Computed values

With r2SCAN+D4, we obtain for As<sub>8</sub>O<sub>13</sub> (Pmn2<sub>1</sub>, No. 31) a total magnetic moment per formula unit of 0.00 μB.

Calculations on FePd2PtNi4 (Pmmm) with GGA-PBEsol (remark: doubtful: it relaxed to a cell whose proportions differ from the given one's by over 8%; another spin order may be lower) yield a total spin moment of 6.37 μB/formula unit.

Calculations on the cesium nickel antimonide Cs<sub>2</sub>NiSb<sub>2</sub> (Cmcm, No. 63) with GGA-PBE yield a magnetic moment of 0.00 μB per formula unit.

With r²SCAN, we obtain for intermetallic Zr<sub>3</sub>FeCo<sub>4</sub> (Im-3m, No. 229) a magnetic moment per formula unit of 7.80 μB.

Calculations on Li<sub>2</sub>SO<sub>4</sub> (Fd-3m, No. 227) with r²SCAN yield a total spin moment of 0.00 μB per formula unit.

Calculations on the sodium copper iron oxide Na<sub>2</sub>CuFeO<sub>4</sub> (P4<sub>2</sub>/m, No. 84) with r2SCAN+U yield a net magnetic moment per formula unit of 0.00 μB.

With GGA-PBE, we obtain for CaLaNi2O6 (Fm-3m) (remark: another spin order may be lower) a magnetic moment of 0.83 μB/formula unit.

Calculations on CrMnS<sub>2</sub>Cl (Pnma, No. 62) with r²SCAN yield a total spin moment of 2.0 μB/formula unit.

Calculations on Co2OSeI2 (P4mm) with LDA (remark: another spin order may be lower) yield a magnetic moment per formula unit of 2.0 μB.

With r²SCAN, we obtain for intermetallic Zr<sub>4</sub>MnBi<sub>2</sub> (I4/mcm, No. 140) a magnetic moment of 0.00 μB/formula unit.

Calculations on Sc<sub>2</sub>(CHN<sub>2</sub>)(CH<sub>2</sub>O<sub>2</sub>N)(OH)<sub>2</sub>F<sub>2</sub> (P1, No. 1) with HSE06 yield a total spin moment per formula unit of 0.00 μB.

With HSE06, we obtain for NaGe<sub>2</sub>N<sub>3</sub> (Cmc2<sub>1</sub>, No. 36) a net moment per formula unit of 0.00 μB.

Calculations on AgInI2 (I4/mcm) with r2SCAN+rVV10 yield a magnetic moment of 0.00 μB/formula unit.

With r²SCAN, we obtain for intermetallic GdAl<sub>2</sub> (P6<sub>3</sub>/mmc, No. 194) (remark: the magnetic order is undecided) a magnetic moment of 0.00 μB/formula unit.

With r²SCAN, we obtain for intermetallic ZrTi<sub>2</sub>Bi (Cmcm, No. 63) a total spin moment of 0.00 μB per formula unit.

With r²SCAN, we obtain for the strontium tin tungsten oxide Sr<sub>4</sub>SnW<sub>2</sub>O<sub>12</sub> (R-3, No. 148) a net moment of 0.00 μB/formula unit.